First-principles data

formula  space group  system  functional  result
TiMoC2  R-3m  -  PBEsol+DMFT at 600 K with a fixed double counting, paramagnetic  DMFT gap in the paramagnetic phase 0.0 eV; DMFT quasiparticle mass enhancement m*/mb 1.09; Sommerfeld coefficient γ per formula unit from DMFT 3.4 mJ/(mol K²); instantaneous local moment from dynamical mean-field theory 1.73 μB; long-time local moment from DMFT 0.09 μB
NiPd2Cu  Fm-3m  double counting: fixed, bands: r2scan, kelvin: 600  r2SCAN+DMFT at 600 K with a fixed double counting, paramagnetic  DMFT gap in the paramagnetic phase 0.0 eV; maximum persistent local magnetic moment along one axis in the paramagnetic state (DMFT) 0.72 μB; maximum DMFT instantaneous local moment √⟨m_z²⟩ 1.05 μB